Simulation summary

calcium titanium niobium oxide (Ca₇Ti₆Nb₂O₂₄) [No. 155] by r2SCAN+rVV10 → conventional cell volume (hexagonal axes, Z = 3) 1355 Å³, volume per atom 11.58 Å³
Ge2Sb2Se5 [Cm] by SOGGA → cell volume 442.4 Å³, number of atoms in the cell 18
Sc2Sn3N4 [P-3m1] by SevenNet-0 (machine-learned potential) → unit cell volume (Z = 1) 135.8 Å³
intermetallic Ba₅Ca [No. 38] by PBEsol → conventional cell volume 652.3 Å³, number of formula units Z 2
Mo3S4SeTe [Cm] by rVV10 → unit cell volume (Z = 2) 367.1 Å³, volume per atom 20.39 Å³
barium strontium calcium phosphide (BaSrCa₄P₄) [No. 12] by PET-OMat-S+D3(BJ) (machine-learned potential) → cell volume V 577.0 Å³, number of atoms in the cell 20
Na3InSnVO6 [C2] by r2SCAN+U → unit cell volume (Z = 2) 284.9 Å³, volume per atom 11.87 Å³
CaTi2O4-type MgAl₂O₄ by PBEsol → volume of the conventional unit cell 239.9 Å³, number of formula units Z 4
TlSbF₆ [No. 148] by PBEsol → unit cell volume (hexagonal axes, 24 atoms) 390.5 Å³
SnGe3Te4 [Cmmm] by PBEsol → cell volume (16 atoms) 431.1 Å³
Cs2TlF5 [Immm] by r2SCAN → conventional cell volume (Z = 4) 831.4 Å³
cristobalite-type AlPO₄ [No. 82] by OFR2 → unit cell volume (Z = 2) 179.4 Å³
lutetium titanium nitride (Lu₂Ti₂N₃) [No. 166] by r2SCAN → cell volume (hexagonal axes, Z = 3) 270.9 Å³
aluminum vanadium selenide (AlVSe₄) [No. 82] by PET-OMAD-S+D3(BJ) (machine-learned potential) → volume of the conventional unit cell (12 atoms) 279.5 Å³, volume per atom 23.29 Å³
lithium cadmium tin sulfide (Li₂CdSnS₄) [No. 121] by PBEsol → cell volume 355.2 Å³, number of atoms in the cell 16
CdZnSeTe [No. 160] by SCAN+rVV10 → volume of the unit cell (hexagonal axes) 337.2 Å³, number of formula units Z 3
Nb₇C₆Sb₂ [No. 164] by r2SCAN → cell volume (15 atoms) 213.3 Å³
tribasic lead sulfate (Pb₄O₂(SO₄)(OH)₂) by r2SCAN+rVV10 → unit cell volume (Z = 2) 455.1 Å³
Mg₂Zn₂S₃Se [No. 156] by r2SCAN → unit cell volume 175.3 Å³, number of atoms in the cell 8
indium gallium nitride (InGa₃N₄) [No. 6] by PBE → unit-cell volume 102.1 Å³, number of atoms in the cell 8, volume per atom 12.77 Å³
Ca₃MgFe₂(CO₃)₆ [No. 2] by r2SCAN+U → unit cell volume 325.8 Å³, number of atoms in the cell 30
Cu10AlSn [P-62m] by PBEsol → unit cell volume 148.5 Å³, number of atoms in the cell 12
intermetallic Mg₃Tl₄Al₂ [No. 12] by MACE-MPA-0 (machine-learned potential) → unit cell volume (Z = 2) 447.3 Å³, volume per atom 24.85 Å³
Ba₂Sb₂Te₅ [No. 14] by r2SCAN → conventional cell volume (72 atoms) 2769 Å³